NiSc in Pm-3m by r²SCAN → unit cell volume 31.14 Å³, number of formula units Z 1, volume per atom 15.57 Å³
C<sub>12</sub>H<sub>12</sub>N<sub>2</sub>Te<sub>2</sub> in P-1 by PET-OMAD-S+D3(BJ) (machine-learned potential) → cell volume V 296.4 Å³, number of atoms in the cell 28
Ag<sub>2</sub>CaGeS<sub>4</sub> in I222 by r²SCAN+D3(BJ) → conventional cell volume (Z = 2) 340.3 Å³
CoV in P4/nmm by r²SCAN → conventional cell volume (Z = 2) 48.04 Å³
FeCo in Pm-3m by PBEsol → conventional cell volume 21.90 Å³, number of formula units Z 1
CrNbSi in P-62m by PBEsol → cell volume V (9 atoms) 123.1 Å³
Ba2AlNbO6 in Fm-3m by LDA → unit cell volume (Z = 4) 491.0 Å³, volume per atom 12.28 Å³
TiN (titanium nitride) in P6<sub>3</sub>/mmc by PBEsol → conventional cell volume 38.57 Å³, number of atoms in the cell 4
ordered InP<sub>0.75</sub>As<sub>0.25</sub> in Pmm2 by LDA → volume of the unit cell (8 atoms) 203.6 Å³
Mn<sub>3</sub>Sb<sub>2</sub> in P4<sub>2</sub>/mcm by r²SCAN+rVV10 → unit cell volume 244.4 Å³, number of atoms in the cell 10
FeMnF<sub>5</sub> in C2 by r²SCAN+U → volume of the conventional unit cell (28 atoms) 347.2 Å³, volume per atom 12.40 Å³
ZrTe3O8 in Ia-3 by r²SCAN+D3 → unit cell volume 1431 Å³, number of atoms in the cell 96
BiTeBr (bismuth tellurobromide) in P3m1 by r²SCAN → unit cell volume 110.8 Å³, number of atoms in the cell 3
CuPt-type GaInP<sub>2</sub> by PET-OMAD-S (machine-learned potential) → unit cell volume (hexagonal axes) 273.0 Å³, number of formula units Z 3
ScAs<sub>3</sub>Se<sub>2</sub>Te<sub>4</sub> in R3m by BEEF-vdW → volume of the conventional unit cell (hexagonal axes, Z = 3) 848.6 Å³, volume per atom 28.29 Å³
CdMgP<sub>2</sub>O<sub>7</sub> in C2 by r²SCAN → cell volume 251.0 Å³, number of formula units Z 2, volume per atom 11.41 Å³
Heusler PbPd<sub>2</sub>Tm by PBE → unit cell volume (Z = 4) 321.3 Å³
MoCo7 in P-6m2 by HSE06 (remark: doubtful) → volume of the conventional unit cell 98.86 Å³, number of formula units Z 1
AuLa<sub>2</sub> in Fm-3m by HSE06 → unit cell volume 405.5 Å³, number of formula units Z 4
Sc<sub>4</sub>Sr<sub>3</sub>O<sub>9</sub> in R3 by r²SCAN → volume of the unit cell (hexagonal axes, Z = 3) 662.8 Å³
AlCuZr in Imma by EAM (force field) → conventional cell volume 197.1 Å³, number of formula units Z 4, volume per atom 16.43 Å³
SnCe in P6<sub>3</sub>/mmc by r²SCAN → volume of the unit cell (4 atoms) 133.2 Å³
B<sub>5</sub>N<sub>3</sub>P<sub>2</sub> in Imm2 by r²SCAN → unit cell volume 160.5 Å³, number of atoms in the cell 20
PtTiTe<sub>4</sub> in P2/m by PBE+D3(BJ) → cell volume 152.7 Å³, number of formula units Z 1